r2SCAN+U run on Fe1 Mn2 O6 Sn1 (P1, #1) finished: single-crystal elastic constant C24 = -2.2 GPa, single-crystal elastic constant C25 = -12.4 GPa, single-crystal elastic constant C26 = -3.7 GPa, single-crystal elastic constant C34 = -14.8 GPa, single-crystal elastic constant C35 = -11.3 GPa, single-crystal elastic constant C36 = -2.2 GPa
r2SCAN+rVV10 run on Sr2MgAs2 (Cmc21) finished: single-crystal elastic constant C11 = 98.3 GPa, single-crystal elastic constant C12 = 27.1 GPa, single-crystal elastic constant C13 = 27.3 GPa, single-crystal elastic constant C22 = 74.8 GPa, single-crystal elastic constant C23 = 30.8 GPa, single-crystal elastic constant C33 = 59.8 GPa
r2SCAN+rVV10 run on Mg4 Mn1 S1 Te4 (I-4, #82) finished: single-crystal elastic constant C16 = 5.9 GPa
r²SCAN run on Te2 Zn1 Zr1 (Amm2, #38) finished: single-crystal elastic constant C44 = 47.6 GPa, single-crystal elastic constant C55 = 42.1 GPa, single-crystal elastic constant C66 = 68.7 GPa
r²SCAN run on Dy-211 (BaDy2CuO5) finished: single-crystal elastic constant C44 = 61.8 GPa, single-crystal elastic constant C55 = 91.5 GPa, single-crystal elastic constant C66 = 57.1 GPa
r²SCAN run on Al3 Cu1 Hf3 Pd2 (P-62m, #189) finished: single-crystal elastic constant C11 = 238 GPa, single-crystal elastic constant C12 = 80.1 GPa, single-crystal elastic constant C13 = 141 GPa, single-crystal elastic constant C33 = 151 GPa, single-crystal elastic constant C44 = 102 GPa
r2SCAN+rVV10 and r2SCAN run on Cs1 S4 Si1 Sm1 (P2_12_12_1, #19) finished: single-crystal elastic constant C11 = 48.3 GPa, single-crystal elastic constant C12 = 15.6 GPa, single-crystal elastic constant C13 = 12.1 GPa, single-crystal elastic constant C22 = 67.1 GPa, single-crystal elastic constant C23 = 11.7 GPa, single-crystal elastic constant C33 = 49.3 GPa
r²SCAN run on Ca1 Cu1 O2 (Cmcm, #63) finished: single-crystal elastic constant C11 = 136 GPa, single-crystal elastic constant C12 = 53.5 GPa, single-crystal elastic constant C13 = 25.5 GPa, single-crystal elastic constant C22 = 302 GPa, single-crystal elastic constant C23 = 138 GPa, single-crystal elastic constant C33 = 302 GPa
r²SCAN run on ordered LaGe0.5Si0.5 (Amm2, #38) finished: single-crystal elastic constant C11 = 130 GPa, single-crystal elastic constant C12 = 50.2 GPa, single-crystal elastic constant C13 = 42.1 GPa, single-crystal elastic constant C22 = 113 GPa, single-crystal elastic constant C23 = 48.8 GPa, single-crystal elastic constant C33 = 82.9 GPa
r²SCAN run on As4 Cu2 Fe2 Sr3 (P2/c, #13) finished: single-crystal elastic constant C11 = 111 GPa, single-crystal elastic constant C12 = 34.2 GPa, single-crystal elastic constant C13 = 34.9 GPa, single-crystal elastic constant C22 = 130 GPa, single-crystal elastic constant C23 = 38.7 GPa, single-crystal elastic constant C33 = 132 GPa
r²SCAN run on Ca1 Ga3 Rh2 (Cmcm, #63) finished: single-crystal elastic constant C44 = 56.8 GPa, single-crystal elastic constant C55 = 27.1 GPa, single-crystal elastic constant C66 = 31.4 GPa
r2SCAN+rVV10 run on Ag2 Ge1 In2 Se6 (Cc, #9) finished: single-crystal elastic constant C44 = 16.6 GPa, single-crystal elastic constant C55 = 17.5 GPa, single-crystal elastic constant C66 = 17.4 GPa, single-crystal elastic constant C15 = -3.1 GPa, single-crystal elastic constant C25 = -1.0 GPa, single-crystal elastic constant C35 = -3.0 GPa
r²SCAN run on copper(II) tantalate (P-1, #2) finished: single-crystal elastic constant C24 = 21.1 GPa, single-crystal elastic constant C25 = 30.5 GPa, single-crystal elastic constant C26 = 11.3 GPa, single-crystal elastic constant C34 = 7.9 GPa, single-crystal elastic constant C35 = 46.3 GPa, single-crystal elastic constant C36 = 5.7 GPa
r2SCAN+rVV10 run on Cs2 Li2 Se4 Ti1 (C222, #21) finished: single-crystal elastic constant C11 = 40.9 GPa, single-crystal elastic constant C12 = 12.3 GPa, single-crystal elastic constant C13 = 7.0 GPa, single-crystal elastic constant C22 = 31.6 GPa, single-crystal elastic constant C23 = 13.1 GPa, single-crystal elastic constant C33 = 43.8 GPa
r²SCAN run on Ag2 Au1 Sr1 (Cmcm, #63) finished: single-crystal elastic constant C44 = 17.5 GPa, single-crystal elastic constant C55 = 33.1 GPa, single-crystal elastic constant C66 = 20.0 GPa
r2SCAN+rVV10 run on Br5 La2 (P2_1/m, #11) finished: single-crystal elastic constant C46 = -2.9 GPa